Computed values

Calculations on PdIn2F5 in P4/mmm (+1% biaxial strain in the (001) plane) with r²SCAN yield a refractive index at 193 nm of 1.069 and an extinction coefficient at 193 nm of 1.280.